First-principles data

- YTiP in P4/nmm: r²SCAN resistivity × MFP, worst axis 46.6 ×10⁻¹⁶ Ω m², spin polarization P of the electric current 27 %
- Cr2MgTe4 in Fd-3m: r2SCAN+rVV10 shifted to the HSE06 gap refractive index in the long-wavelength limit 3.22, high-frequency dielectric constant 10.4, index of refraction at 589 nm 4.03, direct absorption onset at α = 1 μm⁻¹ 1.41 eV, calculated onset–gap separation (E_onset − E_gap) 0.79 eV, direct absorption onset at α = 10 μm⁻¹ 1.68 eV
- Pd7Sb2Y in I4/mmm: r²SCAN C11 148 GPa, C12 114 GPa, C13 123 GPa, C33 163 GPa, C44 58.7 GPa, C66 42.8 GPa
- Al2C2Ca in P-3m1: r²SCAN formation energy per atom -0.41 eV per atom